With PBE, we obtain for IrPtGeSi in Pm a volume of the conventional unit cell (8 atoms) of 125.0 Å³.

Calculations on Zn2SnO4 in Cmmm with LDA yield a volume of the conventional unit cell (14 atoms) of 156.9 Å³.

Calculations on TiNbCrN₃ in Imm2 with PET-OMat-S (machine-learned potential) yield a unit cell volume (12 atoms) of 118.6 Å³.

Calculations on InGa₂NAs₂ in P3m1 with PBE yield a unit cell volume of 128.0 Å³, a number of formula units Z of 1 and a volume per atom of 21.33 Å³.

Calculations on Nb₂MoB₂ in P4/mbm with r2SCAN yield a unit-cell volume (Z = 2) of 122.3 Å³.

Calculations on Sc₃B₄O in R3̄m with r2SCAN yield a volume of the conventional unit cell (hexagonal axes) of 246.2 Å³ and a number of atoms in the cell of 24.

With LDA, we obtain for Sc₅SeTe₄ in R3̄m a cell volume V (hexagonal axes, 30 atoms) of 686.3 Å³ and a volume per atom of 22.88 Å³.

Calculations on TaNbS4 in P2/m with LDA yield a cell volume of 111.0 Å³, a number of formula units Z of 1 and a volume per atom of 18.50 Å³.

With r2SCAN, we obtain for TiV₃O₆ in R3 a unit cell volume (hexagonal axes) of 305.3 Å³, a number of formula units Z of 3 and a volume per atom of 10.18 Å³.

With r2SCAN, we obtain for Zn3Ga in Pm-3m a volume of the unit cell (Z = 1) of 60.28 Å³.

Calculations on Sr₂CoO₂I₂ in I4/mmm with r2SCAN+U+rVV10 yield a unit cell volume (14 atoms) of 323.3 Å³ and a volume per atom of 23.09 Å³.

Calculations on TaVSe5 in Pm with PET-OMat-S+D3(BJ) (machine-learned potential) yield a unit-cell volume (7 atoms) of 191.8 Å³ and a volume per atom of 27.40 Å³.